Compound, Symmetry, Theory, Result
Fr2RbIrF6, #225, r2SCAN shifted to the HSE06 gap+SOC, n∞ 1.59; electronic part of the relative permittivity (εel) 2.54; 589 nm refractive index 1.61; Abbe number 73; photon energy at which the direct absorption coefficient reaches 1 μm⁻¹ 6.98 eV; calculated onset–gap separation (E_onset − E_gap) 2.78 eV
K2TcN3, #63, r2SCAN shifted to the HSE06 gap, n∞ 2.46; electronic part of the relative permittivity (εel) 6.03; optical birefringence (λ → ∞) 0.311; optical anisotropy Δn (589 nm) 1.038; photon energy at which the direct absorption coefficient reaches 1 μm⁻¹ 1.45 eV